According to DFT-HSE06, RbTlO₂ (R-3m) has a unit cell volume (hexagonal axes) of 199.9 Å³, a number of atoms in the cell of 12 and a volume per atom of 16.66 Å³. According to r2SCAN+rVV10, InIr₂Te₃ (P-3m1) has a volume of the conventional unit cell (Z = 2) of 285.8 Å³. According to BLYP, CrB-type NbB (Cmcm) has a unit-cell volume (8 atoms) of 94.72 Å³. According to DFT-HSE06, BaAl₂O(BO₃)₂ (R32) has a conventional cell volume (hexagonal axes) of 535.7 Å³ and a number of formula units Z of 3. At the DFT-r2SCAN level, La₄Rh₆O₁₉ (I23) shows a cell volume V of 720.9 Å³ and a number of atoms in the cell of 58. According to DFT-r2SCAN, CaPuPb₆ (Fm-3m) has a cell volume of 933.1 Å³ and a number of formula units Z of 4. At the DFT-PBEsol level, Zr₂O (P-3m1) shows a conventional cell volume of 47.21 Å³ and a number of formula units Z of 1. According to r2SCAN+rVV10, Hf₆FeAs₂ (P-62m) has a volume of the conventional unit cell (Z = 1) of 165.9 Å³.